Calculated properties

Crystal; Symmetry; Functional; Result
tetragonal InSn; P4/mmm, no. 123; optPBE-vdW; cell volume (2 atoms) 57.29 Å³
Mg5HgS4Se2; P3m1; DFT-r2SCAN; "unit-cell volume 291.8 Å³; number of formula units Z 1"